Crystal	Symmetry	System	Theory	Remark	Result
amorphous HfO2	-	interstitial Fe, mean over sites	HSE06	this method failed its lab check; a learned potential made the glass	transition level below conduction band (+4/+3) 5.15 eV; transition level above valence band (+3/+2) 1.94 eV; transition level below conduction band (+3/+2) 3.71 eV; transition level above valence band (+2/+1) 3.98 eV; transition level below conduction band (+2/+1) 1.68 eV
tetragonal manganese zirconium fluoride Mn₂ZrF₈	I4̄, #82	-	HSE06	-	electronic permittivity 2.44; refractive index 1.56; birefringence 0.006; reflectance below the gap 0.048; electronic polarisability 10.5 Å³ per formula unit
trigonal La₂MgZn₃ intermetallic	P3̄m1, #164	-	r2SCAN	metallic, and in good metals electrons carry most of the heat	bulk over shear modulus 2.11; longitudinal sound speed 3.76 km/s; transverse sound speed 2.02 km/s; mean sound speed 2.26 km/s; Debye temperature 234 K; minimum lattice thermal conductivity 0.53 W/(m K)
orthorhombic V₅Mo intermetallic	Cmmm, #65	-	HSE06	-	computed band gap 0.00 eV
CuIrTaO6	P42nm	-	r2SCAN shifted to the HSE06 gap	-	refractive index at long wavelengths 3.52; electronic permittivity 12.4; refractive index at 589 nm 2.81; birefringence at long wavelengths 0.535; birefringence at 589 nm 1.018; onset of direct absorption at 1 per μm 1.53 eV
cubic scandium carbide Sc₄C₃	I4̄3d, #220	-	r2SCAN	-	largest shear thickness coupling k2 5.4 %; largest clamped film e31f 1.51 C/m²; largest harvesting figure 4.8 GPa
1T-TiS₂	-	-	vdW-DF-cx	-	lowest optical phonon at the zone centre (negative if imaginary) 169.4 cm⁻¹
hexagonal lithium barium arsenide LiBaAs	P6̄m2, #187	conduction electrons	r2SCAN + SOC	The undoped crystal's own electrons and holes change the coefficient by 10 μV/K or more up to 10¹⁸ per cm³ at 900 K, and the second set's often at heavier doping and lower temperature too. Those values hang on the gap, and on giving electrons and holes the same relaxation time. r2SCAN usually makes a gap too narrow. HSE06 gives these bands a gap of 1.20 eV	highest power factor over relaxation time (with a coefficient of at least 100 microvolt per K, 300 K) 3.0 ×10¹⁰ W/(m K² s)
breyite (CaSiO₃)	P1̄, #2	S substituting for O (site 1 of 9), 1 out of 36	r2SCAN	doubtful: it includes the strain energy of another functional's geometry	substitution energy 4.09 eV
alpha-LiBi	-	-	PBEsol	-	volume 23.0 Å³/atom
jeppeite (K2Ti6O13)	C2/m	-	AM05	-	lattice constant a 15.629 Å; lattice constant b 3.784 Å; lattice constant c 9.117 Å; cell angle β 99.96 degrees
cubic manganese vanadium oxide MnV₂O₄	Fd3̄m, #227	-	revPBE	-	isotropic shear modulus 31.0 GPa; isotropic Young's modulus 87.3 GPa; isotropic Poisson's ratio 0.408; elastic constant C11 185 GPa; elastic constant C12 146 GPa; elastic constant C13 146 GPa
tetragonal Ba₂Pt₄Sb₃As	P4̄m2, #115	-	r2SCAN	-	electrons per atom (filled shells, Ba 5p) 6.0; band centre from the Fermi level (filled shells, Ba 5p) -13.40 eV; electrons per atom (filled shells, Pt 5d) 9.1; band centre from the Fermi level (filled shells, Pt 5d) -3.36 eV; electrons per atom (filled shells, Sb 5s) 1.7; band centre from the Fermi level (filled shells, Sb 5s) -9.83 eV
CaAu2Ge2	I4/mmm	-	LDA	-	density of states within about 0.2 eV of the Fermi level 0.295 states/eV per atom
orthorhombic cesium lithium molybdenum oxide CsLiMo₃O₁₀	Pnma, #62	-	r2SCAN + SOC	-	valence spin splitting 0.00 meV; valence spin splitting coefficient α 0.00 eV Å; conduction spin splitting 0.00 meV; conduction spin splitting coefficient α 0.00 eV Å
monoclinic SbAs₃Se₆	P2₁/m, #11	conduction electrons	HSE06 + SOC	-	highest power factor over relaxation time (300 K) 6.5 ×10¹⁰ W/(m K² s); highest power factor over relaxation time (600 K) 12 ×10¹⁰ W/(m K² s); highest power factor over relaxation time (900 K) 17 ×10¹⁰ W/(m K² s)